Calculated properties

formula; space group; system; functional; remark; result; observed
Ir₂ZrAl; P4/mmm, no. 123; -; r²SCAN; -; "stiffness matrix element C11 393 GPa; stiffness matrix element C12 107 GPa; stiffness matrix element C13 166 GPa; stiffness matrix element C33 382 GPa; stiffness matrix element C44 93.8 GPa; stiffness matrix element C66 80.2 GPa"; -
La₄Ni₂N; C2/m, no. 12; -; r²SCAN; -; DOS at EF 0.83 per eV per atom; -
LaSc₅Al₄; P4/mmm, no. 123; -; r²SCAN; -; "stiffness matrix element C11 94.7 GPa; stiffness matrix element C12 43.1 GPa; stiffness matrix element C13 52.4 GPa; stiffness matrix element C33 81.7 GPa; stiffness matrix element C44 65.6 GPa; stiffness matrix element C66 72.5 GPa"; -
CuCoPdO4; Imma; -; r2SCAN+U; -; "shortest Co–O bond length 1.92 angstrom; shortest Cu–O bond length 2.01 angstrom; shortest Pd–O bond length 2.02 angstrom"; -
K₃Ho₃NpS₈; R-3m, no. 166; -; r2SCAN+rVV10; 4f levels left out; "E above hull 11 meV/atom; ρ 4.55 g/cm^3; total magnetization excluding 4f moments 0.00 μB per formula unit"; -
Cu₂ZnGeS₄; Aem2, no. 39; -; HSE06; -; mean atomic volume 18.9 Å3/atom; -
α-Al₂O₃; R-3c, no. 167; substitutional carbon impurity at the aluminum site adjacent to a substitutional calcium impurity at the aluminum site; HSE06; shallow levels aren't counted; highest stable q 3 e; -
BaSiO₃; C2/c, no. 15; -; r²SCAN; -; incompressibility 69 GPa; -
BaVMo₂O₈; P-3m1, no. 164; -; r2SCAN+U; -; "stiffness matrix element C11 108 GPa; stiffness matrix element C12 62.5 GPa; stiffness matrix element C13 39.5 GPa; stiffness matrix element C33 79.3 GPa; stiffness matrix element C44 25.8 GPa; stiffness matrix element C14 7.7 GPa"; -
Li₂SnGeS₄; Cm, no. 8; -0.5% biaxial strain in the (100) plane; r²SCAN; -; mean atomic volume 21.5 Å3/atom; -
interface between Rh(001) and tetragonal zirconia-structured HfO₂(001); -; -; r2SCAN+rVV10; this method failed a lab check: a work of adhesion's change between two substrates; "work of separation W_sep 1.75 J/m2; interfacial work of adhesion (bounded above by 2γ of the metal) 1.75 J/m2; contact angle (CA) 116 °"; -
MnAlF₅; C2/c, no. 15; -; HSE06; -; maximum absolute site-projected moment within Mn spheres 4.21 μ_B; MnAlF5 (phase not stated): ordered moment 4.05 μB (for Mn, 1.2 K)